DFT results

LDA gives hexagonal copper zinc sulfide CuZnS₂ (space group P6̄m2, hexagonal) (remark: doubtful: differences from other cells or methods may come from unequal k-meshes, smearings or other settings) a max. atomic spin moment ms of 0.002 μ_B.

r²SCAN predicts that orthorhombic strontium lutetium nickel oxide SrLuNi₄O₇ (space group Cmc2₁, orthorhombic) has a max. atomic spin moment ms of 1.820 μ_B.